DFT results

Sc4IrIn3 in P4/mmm by DFT-r2SCAN → interband part of Im ε(ω) at a photon energy of 3 eV 14, interband part of Im ε(ω) at a photon energy of 5 eV 12
monoclinic Au-In-Sn compound Au₃In₂Sn₂ in #12 by DFT-r2SCAN → EFG tensor eigenvalue V_zz for In -6.65 ×10²¹ V/m², asymmetry parameter of the electric field gradient at In 0.65, modulus of the indium nuclear quadrupole coupling e²Qq/h 124 MHz, position of the highest-frequency peak in the indium NQR spectrum 20.0 MHz, EFG tensor eigenvalue V_zz for Sn 12.2 ×10²¹ V/m², asymmetry parameter of the electric field gradient at Sn 0.09